Computed values

At the DFT (r2SCAN) level, a dilute Ni solute in Heusler Rh2CuSn (space group Fm-3m) (remark: it replaces Cu; with a chemical potential of -0.35 eV for the replaced atom) shows a solution energy E_sol (elemental solute reference) of -0.02 eV.

At the r2SCAN+rVV10 level, iron dissolved at low concentration in Td-WTe2 (remark: it replaces W; with a chemical potential of -0.34 eV for the replaced atom) shows a solution energy E_sol (elemental solute reference) of 0.30 eV.

At the DFT (r2SCAN) level, gold dissolved at low concentration in Ti2GaC MAX phase (remark: it replaces Ga; with a chemical potential of -0.89 eV for the replaced atom) shows a solution energy E_sol (elemental solute reference) of -0.16 eV.

According to DFT (r2SCAN), gold dissolved at low concentration in cubic V3Si (remark: it replaces Si; with a chemical potential of -1.87 eV for the replaced atom) has a solution energy E_sol (elemental solute reference) of -0.40 eV.